CoSbAsO6 [P-31c] by r2SCAN+U => mean phonon frequency (Co) 176 cm-1, mean phonon frequency (Sb) 242 cm-1, mean phonon frequency (As) 315 cm-1, mean phonon frequency (O) 502 cm-1
In3(PO4)2 [I-43d] by r2SCAN meta-GGA => bulk modulus 74 GPa
Y2CoRu3 [R-3m] by r2SCAN + SOC => orbital moments (spins along c, Co) 0.089 μB, orbital moments (spins along c, Ru) 0.002 μB, orbital moments (spins along a, Y) -0.001 μB, orbital moments (spins along a, Co) 0.074 μB
Bi14O16(SeO4)5 [C2] by r2SCAN meta-GGA (remark: signs depend on the cell's orientation) => piezoelectric strain coefficient (d34) -6.5 pC/N, piezoelectric strain coefficient (d36) -1.9 pC/N
In2SnTe [I-42d] by r2SCAN+rVV10 => bulk modulus 39 GPa
NiPt6Cu5 [P2/m] by r2SCAN meta-GGA => volume 13.4 Å³ per atom
Rb2UTe4 [I4/mmm] by r2SCAN+rVV10 => theoretical band gap with spin-orbit coupling 0.00 eV
CaY2Ru [P4/mmm] by r2SCAN meta-GGA => cohesive energy 4.37 eV/atom, density 4.63 g/cm³